Simulation summary

Within GLLB-SC, B1 lithium chloride is found to have an orientationally averaged effective hole mass (harmonic average) of 1.236 m0.
A two-dimensional crystal of Hf1 O3 Sn1 in R-3 (2-layer-thick film) was studied in rev-vdW-DF2, where its energy of cleavage equals 0.19 J/m^2.
Within r2SCAN+D4, I3 Ir1 Mo2 Te4 in P312 is found to have a magnetic moment of 0.00 μ_B/atom.
Within DFT (r2SCAN), Li2 Na1 Nb1 S4 in I-42m is found to have a calculated density of 2.29 g/cc and a cohesive energy Ec of 4.13 eV per atom.
Ge1 N1 Na1 Se1 in Pca2_1 was studied in r2SCAN+rVV10, where its magnetic moment equals 0.00 μ_B/atom.
Within RPBE, C3 Nb1 Ta2 in I4/mmm is found to have a calculated bandgap of 0.00 eV.
Within DFT (PBE), hydrogen silsesquioxane in P321 is found to have a calculated density of 1.38 g/cc, an energy above the convex hull of competing phases of 17 meV atom⁻¹ and a cohesive energy Ec of 5.06 eV per atom. When H2Si2O3 (R-3) is measured, the density is 1.88 g/cm³ (293 K).
Within r2SCAN+rVV10, bismuth telluroiodide in Pnma is found to have a magnetic moment of 0.00 μ_B/atom.